DFT results

Calculations on orthorhombic BiMgO3 (Pnma, No. 62) with r2SCAN yield a field gradient Vzz (Bi) of -23.8 ×10²¹ V/m², a field gradient's asymmetry (Bi) of 0.34, a quadrupole coupling size (Bi) of 243 MHz, a highest NQR line (Bi) of 40.1 MHz, a field gradient Vzz (Mg) of 0.92 ×10²¹ V/m² and a field gradient's asymmetry (Mg) of 0.78.
Calculations on monoclinic FeCo6Ga3 (P2_1/m, No. 11) with r2SCAN yield a field gradient Vzz (Fe) of 1.53 ×10²¹ V/m² and a field gradient's asymmetry (Fe) of 0.13.
Calculations on orthorhombic La4PdSn3 (Pmm2, No. 25) with r2SCAN yield a field gradient Vzz (Pd) of 8.25 ×10²¹ V/m², a field gradient's asymmetry (Pd) of 0.67, a quadrupole coupling size (Pd) of 132 MHz and a highest NQR line (Pd) of 36.8 MHz.
With r²SCAN+rVV10, we obtain for monoclinic PtV2Te6 (C2/m, No. 12) a field gradient Vzz (V) of -1.27 ×10²¹ V/m², a quadrupole coupling size (V) of 1.60 MHz and a highest NQR line (V) of 0.343 MHz.
With r2SCAN, we obtain for orthorhombic Ca3Au4In4 (Immm, No. 71) a field gradient Vzz (In) of -5.75 ×10²¹ V/m², a field gradient's asymmetry (In) of 0.91, a quadrupole coupling size (In) of 107 MHz and a highest NQR line (In) of 16.6 MHz.
With r2SCAN, we obtain for tetragonal ZrCuSn2 (P4/nmm, No. 129) a field gradient Vzz (Zr) of -2.42 ×10²¹ V/m², a field gradient's asymmetry (Zr) of 0.00, a quadrupole coupling size (Zr) of 10.3 MHz, a highest NQR line (Zr) of 3.09 MHz, a field gradient Vzz (Cu) of -0.19 ×10²¹ V/m² and a field gradient's asymmetry (Cu) of 0.00.
With r²SCAN+rVV10, we obtain for Na2TlInSe4 (I-4) a field gradient Vzz (Tl) of 11.8 ×10²¹ V/m², a field gradient's asymmetry (Tl) of 0.00, a field gradient Vzz (In) of 6.69 ×10²¹ V/m², a field gradient's asymmetry (In) of 0.00, a quadrupole coupling size (In) of 125 MHz and a highest NQR line (In) of 20.8 MHz.
With r²SCAN+rVV10, we obtain for tetragonal RbBaAg2Te4 (I4mm, No. 107) a field gradient Vzz (Ba) of 2.21 ×10²¹ V/m², a field gradient's asymmetry (Ba) of 0.00, a quadrupole coupling size (Ba) of 12.6 MHz and a highest NQR line (Ba) of 6.31 MHz.
With r2SCAN, we obtain for tetragonal K4OsO4 (I4/m, No. 87) a field gradient Vzz (K) of 2.61 ×10²¹ V/m², a field gradient's asymmetry (K) of 0.15, a quadrupole coupling size (K) of 3.80 MHz, a highest NQR line (K) of 1.91 MHz, a field gradient Vzz (O) of -2.25 ×10²¹ V/m² and a field gradient's asymmetry (O) of 0.92.
With r2SCAN, we obtain for V2CS (R-3m) a field gradient Vzz (V) of 0.30 ×10²¹ V/m², a field gradient's asymmetry (V) of 0.00, a quadrupole coupling size (V) of 0.373 MHz, a highest NQR line (V) of 0.080 MHz, a field gradient Vzz (C) of 0.28 ×10²¹ V/m² and a field gradient's asymmetry (C) of 0.00.
Calculations on monoclinic NiPd3Sn6 (P2_1/c, No. 14) with r2SCAN yield a field gradient Vzz (Ni) of -0.61 ×10²¹ V/m², a field gradient's asymmetry (Ni) of 0.86, a quadrupole coupling size (Ni) of 2.38 MHz and a highest NQR line (Ni) of 1.33 MHz.
With r2SCAN, we obtain for tetragonal Zr4AgZn (P4/mmm, No. 123) a field gradient Vzz (Ag) of -6.05 ×10²¹ V/m², a field gradient's asymmetry (Ag) of 0.00, a field gradient Vzz (Zn) of -0.88 ×10²¹ V/m², a field gradient's asymmetry (Zn) of 0.00, a quadrupole coupling size (Zn) of 2.59 MHz and a highest NQR line (Zn) of 0.778 MHz.
With r2SCAN, we obtain for tetragonal MgCdZn2S4 (I-42m, No. 121) a field gradient Vzz (Zn) of 1.14 ×10²¹ V/m², a field gradient's asymmetry (Zn) of 0.00, a quadrupole coupling size (Zn) of 3.35 MHz, a highest NQR line (Zn) of 1.01 MHz, a field gradient Vzz (S) of -4.25 ×10²¹ V/m² and a field gradient's asymmetry (S) of 0.33.
Calculations on Sc2Mg2Rh (I4/mmm) with r2SCAN yield a field gradient Vzz (Sc) of 0.31 ×10²¹ V/m², a field gradient's asymmetry (Sc) of 0.00, a quadrupole coupling size (Sc) of 1.66 MHz, a highest NQR line (Sc) of 0.356 MHz, a field gradient Vzz (Mg) of 0.17 ×10²¹ V/m² and a field gradient's asymmetry (Mg) of 0.00.
Calculations on tetragonal Zr5VAu2 (P-4m2, No. 115) with r2SCAN yield a field gradient Vzz (V) of 2.68 ×10²¹ V/m², a field gradient's asymmetry (V) of 0.02, a quadrupole coupling size (V) of 3.37 MHz and a highest NQR line (V) of 0.722 MHz.
Calculations on hexagonal V4AuGeC2 (P-6m2, No. 187) with r2SCAN yield a field gradient Vzz (Ge) of -18.6 ×10²¹ V/m², a field gradient's asymmetry (Ge) of 0.00, a quadrupole coupling size (Ge) of 88.4 MHz, a highest NQR line (Ge) of 14.7 MHz and a field gradient's asymmetry (C) of 0.00.